Calculations on K₃Y₂(AsO₄)₃ (Ia3̄d, cubic) with HSE06 yield a theoretical band gap Eg of 5.51 eV.
Calculations on CsAuTe (Cmcm, orthorhombic) with r²SCAN yield a theoretical band gap Eg of 1.96 eV.
With HSEsol, we obtain for Zr₂Ir₃Cd₂ (R3̄m, rhombohedral) (-1.2% uniaxial strain along [1-100]) a theoretical band gap Eg of 0.00 eV.
Calculations on Ta₂IrS₆ (C2/m, monoclinic) with r2SCAN+rVV10 yield a theoretical band gap Eg of 0.00 eV.